Computed values

RbPdHBr6 [P-1]; r²SCAN+rVV10; formation energy from the elements -0.66 eV atom⁻¹
K3CrMn2P3 [Cmme, orthorhombic]; r2SCAN; formation energy from the elements -0.61 eV atom⁻¹